Simulation summary

## monoclinic lithium tantalum niobium oxide Li2TaNbO6 (space group C2, monoclinic)
DFT (PBEsol) results
unit cell volume: 238.2 Å³
number of atoms in the cell: 20

## orthorhombic Al3As2B4Sb5 (space group Imm2, orthorhombic)
PET-OMAD-S (machine-learned potential) results
unit cell volume (Z = 2): 579.6 Å³